First-principles data

| formula | space group | theory | bulk elastic modulus [GPa] |
|---|---|---|---|
| Cs2Se2O5 | P1 | SevenNet-l3i5 (machine-learned potential) | 9 |
| rhombohedral Ca1 Hf4 S8 | R-3m | r²SCAN | 48 |
| monoclinic Ba3 In2 Mg7 | P2/m | r²SCAN | 26 |
| monoclinic ordered RhAsTe0.5Se0.5 | P2_1 | r²SCAN | 134 |
| orthorhombic B3 Hf1 Ti1 | Cmcm | r²SCAN | 238 |
| tetragonal Cr5 Nb1 W4 | P4/mmm | PET-OMat-S (machine-learned potential) | 253 |
| NdMnO3 | Pnma | r2SCAN+U | 152 |
| hexagonal Ni2 Sb1 Sn1 | P-6m2 | r²SCAN | 128 |
| monoclinic Bi1 Mg2 P2 Pb2 Sb1 Sr2 | Cm | PET-MAD-S 1.6 (machine-learned potential) | 33 |
| rhombohedral ordered Cs0.5Na0.5Au | R-3m | r2SCAN+rVV10 | 22 |
| monoclinic Ca1 P2 Pt8 | C2/m | r²SCAN | 196 |
| monoclinic C11H12F2O4 | C2 | r2SCAN+rVV10 | 14 |
| rhombohedral C4 Pb3 Zr6 | R3m | r²SCAN | 109 |
| rhombohedral Bi2 S2 Se1 | R-3m | rev-vdW-DF2 | 35 |
| monoclinic Cr1 H2 O4 V1 | Pm | r2SCAN+rVV10 | 115 |
| Ruddlesden-Popper Cs2CdCl4 | - | r2SCAN+rVV10 | 24 |
| monoclinic B2 Ca1 Mo1 O6 | C2/c | r2SCAN+U | 120 |
| orthorhombic Ag6 In3 Nb2 Ta1 | Cmmm | PBEsol | 118 |
| hexagonal B6 Hf1 Nb2 | P6/mmm | r²SCAN | 282 |
| tetragonal Ge4 Pd3 Rh1 Sr2 | P-4m2 | r²SCAN | 94 |
| monoclinic Ag1 S4 Y5 | C2/m | r²SCAN | 86 |
| monoclinic Os3 Ru1 Se4 Te4 | C2/m | PET-MAD-S 1.6 (machine-learned potential) | 113 |
| trigonal Cr1 F6 In1 Sn1 | P3 | rVV10 | 23 |
| La4RhPtTe2 | P2/m | r2SCAN+rVV10 | 65 |
| orthorhombic ordered KTlSe0.5S1.5 | Fmm2 | PBEsol | 23 |
| orthorhombic Al9 Ir3 Mg2 | Cmcm | r²SCAN | 127 |
| tetragonal In2 P4 Sn1 Zn1 | I-42m | r²SCAN | 71 |
| tetragonal B2 La1 N1 Rh2 | I4/mmm | PBEsol | 217 |
| tetragonal Ca1 In2 Mg6 | P4/mmm | PBEsol | 38 |
| hexagonal Al2 As1 Ge1 K1 | P6_3mc | r2SCAN+rVV10 | 45 |
| monoclinic ordered Ge0.5Si0.5 | C2/m | r²SCAN | 79 |
| HgMo3S6 | P6322 | r2SCAN+rVV10 | 32 |